In6TeSe3S4 (P1)
functional: DFT-LDA
remark: doubtful: it includes the strain energy of another functional's geometry
formation enthalpy: -0.60 eV/atom

InK$_3$P$_2$ (Ibam, no. 72)
functional: hybrid DFT (HSE06)
formation enthalpy: -0.45 eV/atom

chalcopyrite SnZnP$_2$
functional: HSE06+D3
formation enthalpy: -0.24 eV/atom
measured: formation enthalpy -86.6 kJ/mol

Ni$_2$RuGe$_4$ (R$\bar{3}$m, no. 166)
functional: r2SCAN+rVV10
formation enthalpy: -0.14 eV/atom

Ba$_2$Cs$_2$O$_3$ (P2$_1$/c, no. 14)
functional: r2SCAN+rVV10
formation enthalpy: -2.09 eV/atom

GaRh$_2$Fe (P4/mmm, no. 123)
functional: WC
remark: doubtful: it includes the strain energy of another functional's geometry
formation enthalpy: -0.38 eV/atom

TiSc$_3$Ag$_3$S$_8$ (R$\bar{3}$m, no. 166)
functional: DFT (r2SCAN)
formation enthalpy: -1.40 eV/atom

In$_2$CrSe$_2$S$_2$ (Imma, no. 74), spins ferromagnetic
functional: DFT-LDA
remark: doubtful: it includes the strain energy of another functional's geometry
formation enthalpy: -0.55 eV/atom

Zr$_4$Se$_3$S (I4mm, no. 107)
functional: RPA@r2SCAN
formation enthalpy: -1.43 eV/atom

CaSr$_3$H$_6$F$_2$ (Pm, no. 6)
functional: DFT (r2SCAN)
formation enthalpy: -1.54 eV/atom

Y2MnNi3As4 (P-4m2)
functional: DFT (r2SCAN)
formation enthalpy: -0.82 eV/atom

La3MgN3 (P4/mmm)
functional: DFT (r2SCAN)
formation enthalpy: -1.25 eV/atom

ZrAs (P6$_3$/mmc, no. 194), started as NiAs type
functional: DFT (r2SCAN)
formation enthalpy: -1.28 eV/atom

Ta3VSe6 (P6322)
functional: DFT (r2SCAN)
formation enthalpy: -1.01 eV/atom

Cd$_4$MgS$_5$ (R3m, no. 160)
functional: r2SCAN+rVV10
formation enthalpy: -0.95 eV/atom

Ca$_5$SeS$_4$ (C2/m, no. 12)
functional: DFT (r2SCAN)
formation enthalpy: -2.43 eV/atom